DFT results

According to DFT-r2SCAN, Pb2PtO6 [Pnnm] has a shear modulus of 47.2 GPa, a Young's modulus of 123 GPa, a Poisson ratio of 0.30, a density of 9.39 g/cm³, a hydrostatic bulk modulus of 88.4 GPa and a universal anisotropy index of 2.0.
At the r²SCAN+rVV10 level, Ba₆SbP₃ [P2₁/m] shows a shear modulus of 12 GPa and a Young's modulus of 32 GPa.
At the DFT-r2SCAN level, HfTiZnC [R3m] shows a shear modulus of 58.8 GPa, a Young's modulus of 153 GPa, a Poisson ratio of 0.30, a density of 8.51 g/cm³, a hydrostatic bulk modulus of 126 GPa and a universal anisotropy index of 5.3.
At the r²SCAN+rVV10 level, Cd5Se4S [P3m1] shows a shear modulus of 14.3 GPa, a Young's modulus of 39.5 GPa, a Poisson ratio of 0.38, a density of 5.45 g/cm³, a hydrostatic bulk modulus of 55.4 GPa and a universal anisotropy index of 0.23.
At the DFT-r2SCAN level, Y₂Fe₂Ga₂C [C2/m] shows a shear modulus of 43 GPa.
According to DFT-r2SCAN, SrAl₃Si [I4mm] has a shear modulus of 34.4 GPa, a Young's modulus of 87.1 GPa, a Poisson ratio of 0.26, a density of 3.08 g/cm³, a hydrostatic bulk modulus of 60.4 GPa and a universal anisotropy index of 0.89.
At the DFT-r2SCAN level, ScHf₄C₃N₂ [R3̄m] shows a shear modulus of 194 GPa, a Young's modulus of 461 GPa, a Poisson ratio of 0.19, a density of 11.3 g/cm³, a hydrostatic bulk modulus of 244 GPa and a universal anisotropy index of 0.00.
At the r²SCAN+U level, Fe₅O₈ [P4₃2₁2] shows a shear modulus of 56 GPa and a Young's modulus of 149 GPa.
According to DFT-r2SCAN, Ni₂RhBi₄ [C2/m] has a shear modulus of 38.0 GPa, a Young's modulus of 98.7 GPa, a Poisson ratio of 0.30, a density of 11.3 g/cm³, a hydrostatic bulk modulus of 81.2 GPa and a universal anisotropy index of 0.37.
At the r²SCAN+rVV10 level, MgZn₇Te₈ [F4̄3m] shows a shear modulus of 23 GPa and a Young's modulus of 59 GPa.
At the DFT-PBEsol level, ZrNbNi₆ [Cmmm] shows a shear modulus of 90 GPa and a Young's modulus of 236 GPa.
According to DFT-r2SCAN, Y₅SeS₄ [C2/m] has a shear modulus of 46.4 GPa, a Young's modulus of 120 GPa, a Poisson ratio of 0.29, a density of 5.00 g/cm³, a hydrostatic bulk modulus of 95.3 GPa and a universal anisotropy index of 2.6.